First-principles data

crystal; symmetry; theory; remark; result
CdAl2; P-3m1; DFT-r2SCAN; -; magnetic moment per formula unit 0.00 μB
Li5Sc2TaSb16O32; C222; r2SCAN+rVV10; -; M_tot per f.u. 0.00 μ_B
LaRhP; I41md; DFT-r2SCAN; -; net moment 0.00 μB/formula unit
hafnon (hafnium orthosilicate); -; DFT-HSE06; -; magnetic moment 0.00 μB per formula unit
Fe3Co5; R-3m; DFT-r2SCAN; -; net moment 18.13 μB/formula unit
VW2Fe4Ga; Pmmm; DFT-r2SCAN; "doubtful; another spin order may be lower"; total magnetic moment per formula unit 7.15 μB
MnBiS2Cl; C2/m; SCAN; another spin order may be lower; magnetic moment 5.0 μB per formula unit
Ti13O22; Cmce; DFT-r2SCAN; -; magnetic moment per formula unit 0.00 μB
YSb3Se6; P21/m; DFT-r2SCAN; -; magnetic moment 0.00 μB per formula unit
SrNpF6; Fm-3m; r2SCAN+U; -; magnetic moment per formula unit 3.00 μB
La2GaFeO6; R-3; LDA (VWN); not the ground state; total magnetic moment 5.0 μB/formula unit
Y2BC2; I4/mmm; DFT-r2SCAN; -; total spin moment 0.00 μB per formula unit
Mg2Pd4PbSi; R-3m; DFT-r2SCAN; -; net magnetic moment 0.00 μB per formula unit
Zr7NbW; R3; DFT-r2SCAN; -; total magnetic moment 0.00 μB/formula unit
Hf24SnGe7O64; P-42m; DFT-r2SCAN; -; magnetic moment 0.00 μB per formula unit
BaAgRu2O8; C2/m; DFT-r2SCAN; -; total spin moment per formula unit 3.0 μB
Rb2ZnCo2Se4; P42/nnm; DFT-r2SCAN; -; net magnetic moment 0.00 μB per formula unit
Er5NiS4; I4/m; DFT-r2SCAN; 4f moments left out; net moment per formula unit 0.00 μB
cubic Laves phase uranium dialuminide; -; WC; other calculations of this phase find no net moment; magnetic moment 2.21 μB per formula unit
La7YBi7IO32; P1; DFT-r2SCAN; -; magnetic moment per formula unit 0.00 μB
KMgSb; P4/nmm; DFT-PBEsol; -; total magnetic moment 0.00 μB/formula unit
Y3InTe2; Immm; r2SCAN+rVV10; -; M_tot per f.u. 0.00 μ_B
CoC2O4·2H2O; C2/c; r2SCAN+U+rVV10; -; magnetic moment 0.00 μB/formula unit
MgAuInSe2; P-3; r2SCAN+rVV10; -; magnetic moment per formula unit 0.00 μB